At the PET-OMAD-S (machine-learned potential) level, Tl2BiSbS4 (C2/m) shows a volume of the unit cell (Z = 2) of 406.2 Å³.
According to HSE06 hybrid DFT, NaCr3O8 (C2/m) has a volume of the unit cell of 323.8 Å³ and a number of atoms in the cell of 24.